Calculated properties

antifluorite Li₂O was studied in r2SCAN with HSE06 band edges (remark: only lower bounds), where its EC − EF at the n-type dopability limit equals 1.56 eV. Within r2SCAN with HSE06 band edges, BaTe₄O₉ (C2/c) is found to have an EC − EF at the n-type dopability limit of 1.47 eV. Within r2SCAN with HSE06 band edges, Bi12SiO20 (I23) is found to have an EC − EF at the n-type dopability limit of 0.76 eV.